First-principles data

CuAsSe₂ (No. 8)
functional: r2SCAN+rVV10
threshold photon energy ħω_ib for interband absorption: 0.44 eV
solar absorptance of an opaque sample: 65 %
visible light transmittance of a 10 nm film: 38 %
hyperbolic spectral bandwidth Δ(ħω): 0.00 eV
mean imaginary dielectric constant ε₂ due to interband transitions at wavelengths of 800 to 2500 nm: 4.5

intermetallic CaRuIn₄ (No. 51)
functional: r2SCAN
absorption cross section per unit volume of a small sphere in water from 400 to 700 nm: 13 μm²/μm³
absorption cross section per unit volume of a small sphere in water from 700 to 1350 nm: 4.3 μm²/μm³

platinum indium arsenide Pt₃In₂As (No. 63)
functional: r2SCAN
L*: 80
color coordinate a*: 2
CIELAB b* (+ yellow, − blue): 6
chroma (C*_ab): 6

Ca2VPt4Ge3 (P-4m2)
functional: r2SCAN
Ca 3d PDOS at E_F (states/eV/Ca atom): 0.25
V 3d PDOS at E_F (states/eV/V atom): 1.02
Pt 5d PDOS at E_F (states/eV/Pt atom): 0.37
Ge 4s PDOS at E_F (states/eV/Ge atom): 0.028
Ge 4p PDOS at E_F (states/eV/Ge atom): 0.40

zinc cobalt plutonium oxide ZnCoPuO₆ (No. 163)
functional: HSE06
theoretical minimum direct band gap: 2.39 eV

intermetallic CaAuSn (No. 62)
functional: r2SCAN
reflectivity (450 nm): 54 %
reflectivity (550 nm): 49 %
reflectivity (633 nm): 47 %
reflectivity (650 nm): 47 %

intermetallic Y₄Ni₂In₅ (No. 10)
functional: r2SCAN
modulus of elasticity in shear: 34.2 GPa
E: 87.9 GPa
lateral contraction ratio ν: 0.29
crystal density: 6.77 g/cm³
bulk modulus B: 67.9 GPa
A^U: 0.37

Y5Sc3 (P4mm), neutral Sc vacancy (next to 4 Sc and 8 Y), 32-atom cell
functional: HSE12s
electronic density of states near the Fermi level (within about 0.4 eV): 1.546 states/eV per atom